compound & space group & theory & result \\
\hline
Ag3Bi3ZrS8 & R-3m & DFT-r2SCAN & effective mass of electrons in the (001) plane 0.28 m₀; m$_{e}$* along c 0.40 m₀ \\
AgAuCl2 & C2/m & r2SCAN+rVV10 & electron effective mass at 16° from [10$\bar{1}$] 0.34 m₀; electron m* (∥ b) 0.94 m₀; electron effective mass at 21° from [101] 1.8 m₀ \\
Sr3AsN & C2/m & r2SCAN+rVV10 & electron effective mass at 24° from [10$\bar{1}$] 0.10 m₀; electron m* (∥ b) 0.26 m₀; electron effective mass at 11° from [101] 0.51 m₀ \\
TlInNpCl$_{6}$ & P4$_{2}$nm & r2SCAN+rVV10 & effective mass of electrons in the (001) plane 24 m₀ \\